{"formula": "InGeSe", "sg": "R-3m", "xc": "G0W0@HSE06 with spin-orbit coupling", "E_inv (G0W0, negative for inverted bands) [eV]": 1.00, "energy margin of the class assignment at the G0W0 level [eV]": 1.00}